r2SCAN+rVV10 shifted to the HSE06 gap gives Cs2TiI6 (Fm-3m) an absorption coefficient at 589 nm from direct transitions of 4.6 per μm and an ideal PCE at 0.5 μm absorber thickness (direct transitions only) of 22.2 %.
r2SCAN shifted to the HSE06 gap+SOC predicts that CuAl5Te8 (F-43m) has an absorption coefficient at 589 nm from direct transitions of 5.4 per μm and an ideal PCE at 0.5 μm absorber thickness (direct transitions only) of 19.6 %.
r2SCAN+rVV10 shifted to the HSE06 gap gives Fr2AgAsBr6 (Fm-3m) an absorption coefficient at 589 nm from direct transitions of 0.00 per μm and an ideal PCE at 0.5 μm absorber thickness (direct transitions only) of 4.8 %.
r2SCAN shifted to the HSE06 gap predicts that Sr24Ta8O43 (P1) has an absorption coefficient at 589 nm from direct transitions of 0.0099 per μm.
r2SCAN shifted to the HSE06 gap predicts that luzonite Ga3AlAs4 (P-43m) has an absorption coefficient at 589 nm from direct transitions of 3.5 per μm and an ideal PCE at 0.5 μm absorber thickness (direct transitions only) of 27.0 %.
r2SCAN+U shifted to the HSE06 gap gives LiIn2CrCl6 (Fm-3m) an absorption coefficient at 589 nm from direct transitions of 0.00 per μm and an ideal PCE at 0.5 μm absorber thickness (direct transitions only) of 1.9 %.
r2SCAN shifted to the HSE06 gap predicts that AgInCr4S8 thiospinel has an absorption coefficient at 589 nm from direct transitions of 2.0 per μm and an ideal PCE at 0.5 μm absorber thickness (direct transitions only) of 21.7 %.
r2SCAN+U+rVV10 shifted to the HSE06 gap predicts that BiFe2Cl8 (C2/m) has an absorption coefficient at 589 nm from direct transitions of 1.7 per μm.